First-principles data

r2SCAN+rVV10 predicts that FrAlP2S7 (C2) has a cell volume V (22 atoms) of 559.2 Å³.
WC predicts that c-Si has a cell volume V of 161.0 Å³, a number of atoms in the cell of 8 and a volume per atom of 20.12 Å³.
r²SCAN predicts that MgHfAs2 (I41/amd) has a cell volume V (16 atoms) of 327.5 Å³.
PET-OMAD-S (machine-learned potential) predicts that Be2GeSiAs4 (Ama2) has a volume of the unit cell of 614.1 Å³ and a number of formula units Z of 4.
HISS predicts that Ti3W2 (R-3m) has a unit-cell volume (hexagonal axes, Z = 3) of 244.9 Å³.
PBEsol predicts that C16 Zr2Ni (I4/mcm) has a cell volume of 212.3 Å³ and a number of atoms in the cell of 12.
r2SCAN+rVV10 gives Hg4CdTeSe4 (I-4m2) a volume of the conventional unit cell (20 atoms) of 600.0 Å³.
r²SCAN predicts that Ti2MnRh (Fm-3m) has a unit-cell volume of 221.1 Å³, a number of atoms in the cell of 16 and a volume per atom of 13.82 Å³.
PBEsol gives MgRuTe (F-43m) a conventional cell volume (Z = 4) of 236.1 Å³.
PBEsol gives TiAlMoNi (Cmm2) a cell volume of 331.4 Å³, a number of formula units Z of 6 and a volume per atom of 13.81 Å³.
r²SCAN gives Zr8RuRh3Cu4Sn8 (P-4) a volume of the conventional unit cell of 493.4 Å³ and a number of formula units Z of 1.
r2SCAN+rVV10 gives MnSn4 (I4/mmm) a volume of the unit cell (Z = 2) of 250.5 Å³.
PBE predicts that ZnCuSi (P-62m) has a unit cell volume (9 atoms) of 131.4 Å³ and a volume per atom of 14.60 Å³.
r²SCAN predicts that ZrCu4Si2 (P42/mnm) has a unit-cell volume (Z = 2) of 187.6 Å³ and a volume per atom of 13.40 Å³.
PBEsol predicts that La2Ag2Al (Immm) has a cell volume V of 245.6 Å³ and a number of atoms in the cell of 10.
PBE+U gives CoIn2F8 (P21/c) a cell volume (22 atoms) of 307.8 Å³.
r²SCAN predicts that Ti3MoN2 (Imm2) has a cell volume V of 149.6 Å³ and a number of formula units Z of 2.
rev-vdW-DF2 predicts that Al2SbI (P-6m2) has a unit-cell volume (8 atoms) of 265.9 Å³.
r2SCAN+D3(BJ) predicts that BiSbSSe2 (Pm) has a conventional cell volume (Z = 2) of 271.1 Å³ and a volume per atom of 27.11 Å³.
HSE06 predicts that CsThS2F (P21/m) has a volume of the conventional unit cell of 320.5 Å³ and a number of atoms in the cell of 10.
PET-OMat-S (machine-learned potential) predicts that AgCu2Sn (Pmm2) has a unit cell volume (Z = 2) of 130.0 Å³ and a volume per atom of 16.25 Å³.
HSE06+D3(BJ) predicts that 2H-TaS2 has a conventional cell volume (Z = 2) of 110.1 Å³ and a volume per atom of 18.35 Å³.
MACE-MPA-0 (machine-learned potential) predicts that Pt4GeSi3 (R3m) has a volume of the conventional unit cell (hexagonal axes) of 368.2 Å³ and a number of atoms in the cell of 24.
r²SCAN gives AgAlSe2O8 (C2/m) a cell volume (Z = 2) of 311.3 Å³ and a volume per atom of 12.97 Å³.